First-principles data

compound, space group, theory, elastic constant C11 [GPa], elastic constant C12 [GPa], elastic constant C13 [GPa], elastic constant C22 [GPa], elastic constant C23 [GPa], elastic constant C33 [GPa]
monoclinic SrAgBiSe3, P21/m, r2SCAN+rVV10, 54.8, 31.6, 33.6, 93.6, 30.6, 84.3